Crystal, Symmetry, Method, Remark, B/G ratio, Longitudinal wave speed cL [km s⁻¹], Transverse sound velocity [km s⁻¹], Debye velocity [km s⁻¹], θ_Debye [K], Minimal lattice thermal conductivity (k_min) [W/(m·K)]
β-Na3PS4, -, r2SCAN, -, 5.19, 3.88, 1.52, 1.72, 185, 0.50
TaW2MnB4, "Pmm2, no. 25", r2SCAN, "metallic, and in good metals electrons carry most of the heat", 1.45, 6.62, 3.97, 4.39, 603, 1.7
CuMoO4, P-1, r2SCAN, -, 1.93, 4.92, 2.72, 3.03, 394, 1.1
Ca2LaRuO6, "P-1, no. 2", r2SCAN, -, 2.25, 6.56, 3.46, 3.87, 487, 1.3
MnTi4Se8, "C2/m, no. 12", r2SCAN, "metallic, and in good metals electrons carry most of the heat", 1.38, 4.16, 2.53, 2.79, 299, 0.66
Rh3Te4, C2/m, r2SCAN, "metallic, and in good metals electrons carry most of the heat", 2.31, 4.06, 2.13, 2.38, 252, 0.59
La4Sb2PN2, "C2/m, no. 12", r2SCAN+rVV10, "metallic, and in good metals electrons carry most of the heat", 1.78, 3.65, 2.07, 2.30, 222, 0.46
Pt9In2Ga, P4/mmm, r2SCAN, "metallic, and in good metals electrons carry most of the heat", 3.22, 4.20, 1.97, 2.22, 263, 0.72